Simulation summary

| Crystal | Symmetry | Functional | Unscreened plasma energy of free electrons [eV] | Least unscreened plasma energy over polarisations [eV] | Lowest plasmon [eV] | Plasmonic quality −ε1/ε2 at 633 nm | Sunlight absorbed by an opaque piece [%] | Daylight through a 10 nm film [%] |
|---|---|---|---|---|---|---|---|---|
| HfZrPd | P4/nmm | r²SCAN | 4.47 | 3.96 | 12.80 | 0.17 | 39 | 19 |